First-principles data

With dielectric-dependent PBE0, we obtain for a-Sc₀.₉Hf₀.₁O₁.₅₅ on a MoS₂ monolayer substrate (remark: a learned potential made the glass; this method failed its lab check) a calculated band gap of the dielectric of 5.847 eV.
Calculations on a-Al₂Ti₂O₇ on a WS₂ monolayer substrate with dielectric-dependent PBE0 (remark: a learned potential made the glass; this method failed its lab check) yield a calculated band gap of the dielectric of 5.570 eV.